When Sc4IrBi2 (I4/mcm) is calculated with r2SCAN, the cell volume (28 atoms) is 685.7 Å³ and the volume per atom is 24.49 Å³.

When AuPTeI (Pmc2_1) is calculated with PET-OMat-S (machine-learned potential), the unit cell volume is 226.4 Å³ and the number of atoms in the cell is 8.

We ran PBEsol on SrCaTi2N4 (P4mm) and found that its unit cell volume is 109.7 Å³ and its number of atoms in the cell is 8.

When α-tin (Fd-3m) is calculated with PBE, the unit-cell volume (8 atoms) is 292.2 Å³.

We ran GFN1-xTB (tight binding) on SiSn (P4_122) and found that its cell volume is 214.3 Å³, its number of atoms in the cell is 8 and its volume per atom is 26.79 Å³.

We ran r2SCAN+U on Fr2KPuBr6 (Fm-3m) and found that its cell volume V (Z = 4) is 1712 Å³.

When CsBe2Cl5 (P31m) is calculated with r2SCAN+rVV10, the unit cell volume (Z = 1) is 192.2 Å³.

When LaScPd2Bi2 (R3m) is calculated with PBEsol, the unit cell volume (hexagonal axes, 18 atoms) is 439.4 Å³ and the volume per atom is 24.41 Å³.

We ran LDA on Ga2NAs (R3m) and found that its unit-cell volume (hexagonal axes) is 199.8 Å³ and its number of formula units Z is 3.

We ran r2SCAN+rVV10 on AgNi2In (P6_3/mmc) and found that its unit-cell volume (8 atoms) is 119.1 Å³.

We ran HSE06 on LaScAl2 (P4/mmm) and found that its cell volume V (4 atoms) is 92.55 Å³.

We ran rev-vdW-DF2 on TaW3Se8 (Pmm2) and found that its unit cell volume is 250.7 Å³, its number of formula units Z is 1 and its volume per atom is 20.89 Å³.